- BN (F-43m), Be on B's site next to Be on B's site: HSE06 hybrid DFT (remark: shallow levels aren't counted) lowest charge at which the defect is stable -2 e
- sphalerite ZnSe, zinc divacancy: HSE06 hybrid DFT (remark: v_Zn–v_Zn can rearrange into a lower defect; shallow levels aren't counted) lowest charge at which the defect is stable -4 e
- wurtzite ZnO (P63mc), Cu on Zn's site next to S on O's site: HSE06 hybrid DFT (remark: Cu_Zn–S_O can rearrange into a lower defect; shallow levels aren't counted) lowest charge at which the defect is stable 0 e
- anatase TiO2, Mg at the Ti position next to Y at the Ti position: HSE06 hybrid DFT (remark: shallow levels aren't counted) lowest charge at which the defect is stable -3 e